* NaLuS$_2$ (space group R-3m, no. 166), lutetium vacancy (V$_\text{Lu}$): r2SCAN with HSE06 band edges (remark: further charges may be stable) number of unpaired electrons (q = +2) 1, number of unpaired electrons (q = +1) 0.00, number of unpaired electrons (q = -2) 1, number of unpaired electrons (q = -3) 0.00
* amorphous Si–Mg–O–N (34.5 at.% Si, 8.1 at.% Mg, 17.8 at.% O and 39.6 at.% N): r2SCAN+rVV10 (remark: a learned potential made the glass) Cahill–Pohl κ$_{min}$ at 300 K 1.5 W/m·K, Cahill–Pohl κ$_{min}$(T → ∞) 2.1 W/m·K, longitudinal speed of sound 8.83 km/s, transverse speed of sound 5.16 km/s
* Hf$_3$Mn$_2$Co$_7$ (space group R-3m, no. 166): r2SCAN+SOC spin-only magnetisation 1.03 T
* SrRhTeO6 (space group P-31c): r2SCAN meta-GGA number of electrons in occupied 2p states per O atom 5.0, centre of gravity of the occupied O 2p states with respect to the top of the valence band -3.46 eV
* Na3CePr2S6 (space group C2/m): r2SCAN+rVV10 net magnetic moment excluding Pr 4f moments 1 μB per formula unit, magnetisation without the praseodymium 4f contribution 0.040 T
* RbTlRuF6 (space group F-43m), on the lattice of KTlRuF6: PBEsol+DMFT largest local d moment surviving at long times in the paramagnet 1.847 μ_B, maximum short-time (τ = 0) d-shell moment 2.079 μ_B
* NaCl-type ThC: GGA-PBEsol K$_0$ 140 GPa [experimental value: bulk modulus 109 GPa]
* AlSbO$_4$ (space group I4$_1$md, no. 109), temperature: 300: Boltzmann equation in PET-MAD, on a structure that the potential relaxed and DFT didn't fractional contribution of the wave-like channel to κ$_{ph}$ at T = 300 K from the BTE using a machine-learning potential (MLP) 1.66 %, fractional four-phonon scattering rate Γ$_4$/Γ$_{tot}$ of heat-carrying phonons at 300 K from the Boltzmann transport equation (BTE) using an ML interatomic potential 2.2 %, Λ$_{50}$ at 300 K (phonon BTE, MLIP) 64.4 nm, lattice thermal conductivity κ$_a$ at 300 K (Boltzmann transport, ML potential) 24.43 W/m·K, MLIP-BTE κ$_l$ ∥ b at 300 K 24.43 W/m·K, c-axis lattice thermal conductivity at 300 K from the Boltzmann transport equation with a machine-learned potential 32.38 W/m·K